Calculated properties

C20H13N3S (space group P-1) was studied in r2SCAN+rVV10, where its cell volume V equals 754.8 Å³ and its number of atoms in the cell equals 74.

KLiH2O2 (space group P-4m2) was studied in DFT (PBEsol), where its cell volume V (6 atoms) equals 67.57 Å³.

Within HISS, BC8 germanium is found to have a cell volume V of 330.8 Å³, a number of atoms in the cell of 16 and a volume per atom of 20.67 Å³.

the magnesium zinc chloride MgZnCl$_4$ (space group C2/m) was studied in PBE+D3(BJ), where its cell volume V equals 261.6 Å³ and its number of formula units Z equals 2.